Calculated properties

We ran GGA-PBEsol on Ru2 Si2 Y1 (space group I4/mmm, #139) (on the lattice of LaRu2Si2) and found that its DOS within ~0.2 eV of E_F is 0.517 states/eV per atom, its Drude plasma energy ħω_p averaged over directions is 4.463 eV, its unscreened plasma energy in the basal plane is 3.977 eV, its free-carrier plasma energy in the c direction is 5.303 eV, its directionally averaged resistivity–mean free path product is 13.94 10⁻¹⁶ Ω m² and its ρλ figure of merit for basal-plane transport is 16.98 10⁻¹⁶ Ω m².
When Bi1 Li2 Pb1 (space group Fm-3m, #225) is calculated with r2SCAN meta-GGA, the crystal density is 7.76 g/cm3, the ΔE vs. competing phases is 56 meV/atom, the atomisation energy per atom is 2.43 eV/atom and the DOS at the Fermi level is 0.37 per eV per atom.
We ran r2SCAN meta-GGA on YRuO4 (space group P2/c) and found that its mean atomic volume is 12 Å^3/atom.
We ran MACE-MPA-0 (machine-learned potential) on Ag1 Cu2 Ir1 (space group I-4m2, #119) and found that its lowest zone-center optical phonon frequency (negative if imaginary) is 114.7 1/cm.
When LaRu4Ir4Ga8 (space group I4/mmm) is calculated with r2SCAN meta-GGA, the crystal density is 11.98 g/cm3, the ΔE vs. competing phases is 38 meV/atom, the atomisation energy per atom is 5.22 eV/atom and the DOS at the Fermi level is 0.50 per eV per atom.
We ran HSE06 hybrid DFT on NbVO4 (space group I41md) and found that its largest on-site spin moment is 1.465 μ_B.
We ran r²SCAN+rVV10 on Br2 Ca1 Cl1 K1 (space group Cmcm, #63) and found that its mean atomic volume is 30 Å^3/atom.
We ran GGA-PBE on MgCNi3 (space group Pm-3m) and found that its DOS within ~0.2 eV of E_F is 0.895 states/eV per atom.
When Ca6 Ge1 Sn2 (space group P-62m, #189) is calculated with r2SCAN meta-GGA, the magnetic moment is 0.0 Bohr magnetons per atom.
When K3Ni4Co2Te6 (space group Immm) (j: 0.44, double counting: fixed, kelvin: 600) is calculated with PBEsol+DMFT at 600 K with J = 0.44 eV and a fixed double counting, paramagnetic, the PM-state E_gap (DMFT) is 0.0 eV, the DFT+DMFT mass enhancement factor is 1.9, the coefficient of the T-linear electronic heat capacity per formula unit in DMFT is 82.4 mJ/(mol K²), the maximum persistent local magnetic moment along one axis in the paramagnetic state (DMFT) is 0.8 μ_B and the largest instantaneous local magnetic moment along one axis from DMFT is 1.52 μ_B.
We ran r2SCAN meta-GGA on Na1 O5 Si1 V1 (space group Cc, #9) and found that its crystal density is 3.38 g/cm3, its ΔE vs. competing phases is 62 meV/atom and its atomisation energy per atom is 5.71 eV/atom.
When Ca2ZrTiO6 (space group Pmm2) is calculated with GGA-PBEsol (remark: doubtful), the directionally averaged hole effective mass (harmonic mean) is 1.705 m_0.